Simulation summary

Crystal	Symmetry	System	Functional	Result
W5B4C3	P-6m2, no. 187	(20-21) slab	DFT (r2SCAN)	surface formation energy 3.79 J/m^2
Zr5Ge4	P4_12_12, no. 92	(110) slab, outermost layer a half-occupied layer of Zr, subsurface 2 Ge	DFT (r2SCAN)	half the trace of the surface stress tensor (tensile positive) 1.6 N/m
YNiPd	Imma, no. 74	-	DFT (r2SCAN)	Re(ε) at 633 nm -8.1; optical dielectric constant (imaginary part, 633 nm) 29
Mg4Ag3Au	R-3m, no. 166	-	DFT (r2SCAN)	bare intraband plasma frequency ħω_p 8.03 eV; lowest bare plasma energy over all polarisations 7.81 eV; energy of the lowest-lying plasmon 7.95 eV; plasmonic quality factor −ε_1/ε_2 at 633 nm 0.74; total solar absorptance of an opaque surface 17 %; VLT (10 nm film) 20 %